DFT results

Calculations on RbFe3(SeO4)2(OH)6 (R-3m) with r²SCAN+U shifted to the HSE06 gap yield a direct absorption edge (α = 1 μm⁻¹) of 3.62 eV, a calculated offset of the absorption onset above the band gap of 0.33 eV, a direct absorption edge (α = 10 μm⁻¹) of 4.27 eV, a 589 nm absorption coefficient due to k-conserving transitions of 0.00 per μm and an ideal solar conversion efficiency of a 0.5 micron thick PV cell without phonon-assisted absorption of 0.9 %.
With r2SCAN meta-GGA, we obtain for copper aluminum silicide (Cu15Al4Si) (P4/mmm) an unscreened plasma energy of the conduction electrons of 7.67 eV, an unscreened plasma energy (minimum over polarisation directions) of 7.10 eV, a lowest plasmon frequency of 17.98 eV, a plasmonic figure of merit −ε′/ε″ at 633 nm of 1.7, an opaque-surface solar absorptance α_sol of 23 % and a T_vis of a 10 nm film of 46 %.
With HSE06 hybrid DFT, we obtain for strontium zinc oxide (SrZnO2) (Pnma) (at 8 GPa) a lowest optical phonon frequency at Γ (imaginary shown as negative) of 37.25 cm-1.
Calculations on sp-BeP2N4 with a fit to the RPA's screening (on r²SCAN's bands) yield an inverse screening radius of 1.58 Å⁻¹.
Calculations on PbHg4Se2Te3 (I-4m2) with PET-OMat-S (machine-learned potential) (remark: without LO-TO splitting) yield a highest optical phonon frequency at Γ of 139 cm-1.
Calculations on BaCdAsH (P4/nmm) (on the lattice of BaMgAsH) with HSE06 hybrid DFT yield a lowest optical phonon frequency at Γ (imaginary shown as negative) of 60.01 cm-1.
Calculations on cesium yttrium manganese sulfide (CsYMnS3) (Cmcm) with r²SCAN + spin-orbit coupling yield an anisotropy constant K of 0.047 MJ/m³ and a magnetocrystalline anisotropy (MCA) of 0.048 meV per magnetic atom.
With r2SCAN meta-GGA, we obtain for ScZrNiPt (F-43m) a mean Bader atomic volume of scandium of 10.4 Å3, a mean Bader atomic volume of zirconium of 13.9 Å3, a mean Bader atomic volume of nickel of 18.2 Å3 and a mean Bader atomic volume of platinum of 26.3 Å3.
Calculations on LiCaUF8 (I-4) with r²SCAN+U yield an ω_max of 569 cm-1, a highest LO phonon frequency at Γ of 549 cm-1, a ⟨ω_ph⟩ of 270 cm-1, a Θ_D from the first moment of the phonon DOS of 518 K, a maximum phonon gap of 7 cm-1 and a zero-point energy (ZPE) of 50.2 meV/atom.
Calculations on C9H12N6O5 (P-1) with r²SCAN+rVV10 yield an energy above the ground-state hull of 204 meV/atom, a cohesive energy E_c of 4.76 eV per atom and a density ρ of 1.72 g/cm^3.
With r²SCAN shifted to the HSE06 gap, we obtain for rubidium scandium titanium oxide (RbScTi2O6) (C2/c) a refractive index in the long-wavelength limit of 1.85, an electronic dielectric constant of 3.42, a refractive index at 589 nm of 1.89, a long-wavelength Δn of 0.064, a Δn at 589 nm of 0.071 and an Abbe coefficient of 29.
With r2SCAN meta-GGA, we obtain for V3CrIn2C2 (P3m1) (remark: metallic, and in good metals electrons carry most of the heat) a ratio of bulk to shear moduli (K/G) of 1.45, a P-wave velocity V_P of 6.21 km s⁻¹, a transverse sound velocity of 3.72 km s⁻¹, an average sound velocity of 4.12 km s⁻¹, a Debye temperature θ_D of 516 K and a κ_L,min of 1.3 W/(m·K).
Calculations on the 121Sb Mössbauer spectrum of yttrium scandium antimonide (Y2Sc3Sb2) (C2/m) with r²SCAN+rVV10 yield a Sb isomer shift relative to InSb of 1.84 mm/s, a Sb quadrupole interaction eQV_zz of -3.27 mm/s and a quadrupole asymmetry parameter for antimony of 0.93.
Calculations on CsIO3 (R3m) with r2SCAN meta-GGA yield an energy above the ground-state hull of 0.0 meV/atom, a cohesive energy E_c of 3.11 eV per atom, a density ρ of 4.96 g/cm^3 and a ΔH_f (incl. SOC) of -1.009 eV per atom. In the lab, CsIO3 (cubic, Pm-3m) shows a density of 4.85 g/cm³. In the lab, CsIO3 (phase not stated) shows a formation enthalpy of -525.9 kJ/mol (298 K).
Calculations on Sr2Ag6GaAl (C2/m) with r2SCAN meta-GGA yield a 450 nm reflectance of 66 %, a 550 nm reflectance of 68 %, a 633 nm reflectance of 68 % and a 650 nm reflectance of 68 %.
Calculations on Zn2GeO4 (Cmc21) with MACE-MPA-0+D3(BJ) (machine-learned potential) yield a formation energy from the elements of -1.62 eV per atom.